DFT results

| formula | symmetry | method | result |
|---|---|---|---|
| CsKGe2Br6 | Pm | DFT-PBEsol | unit cell volume 345.3 Å³; number of formula units Z 1; volume per atom 34.53 Å³ |
| DyBe2Si2 | I4/mmm | DFT-r2SCAN | unit cell volume 146.4 Å³; number of atoms in the cell 10; volume per atom 14.64 Å³ |
| Tm2In3 | P4/m | DFT-r2SCAN | unit cell volume 249.2 Å³; number of formula units Z 2; volume per atom 24.92 Å³ |
| Li5Ag2CuMg4Ge4Te16 | P2 | DFT-r2SCAN | unit cell volume (Z = 1) 1002 Å³ |